First-principles data

Within r2SCAN, RhUSb (F4̄3m) is found to have a shortest Rh–Sb bond length of 2.84 angstrom and a shortest U–Rh bond length of 2.84 angstrom.